Within r²SCAN+rVV10, K3Ho2TmSe6 (C2/m) is found to have a nearest-neighbour bond length d(Tm–Se) of 2.84 Å, a nearest-neighbour bond length d(Ho–Se) of 2.86 Å and a nearest-neighbour bond length d(K–Se) of 3.25 Å.
Within r2SCAN, Zr6NiSb2 (P-62m) is found to have a nearest-neighbour bond length d(Zr–Ni) of 2.62 Å and a nearest-neighbour bond length d(Zr–Sb) of 3.00 Å.
Within r²SCAN+rVV10, Rb3HBrCl (P21/m) is found to have a nearest-neighbour bond length d(Rb–H) of 2.83 Å, a nearest-neighbour bond length d(Rb–Cl) of 3.27 Å and a nearest-neighbour bond length d(Rb–Br) of 3.45 Å.
Within r2SCAN, RhPdAs (P4/nmm) is found to have a nearest-neighbour bond length d(Pd–As) of 2.39 Å and a nearest-neighbour bond length d(Rh–As) of 2.44 Å.